Computed values

At the r2SCAN+rVV10 level, the 197Au nuclear gamma resonance (NGR) spectrum of Ca₂AuSb in Fm3̄m, no. 225 shows a quadrupole splitting ΔEQ of Au of 0.00 mm/s.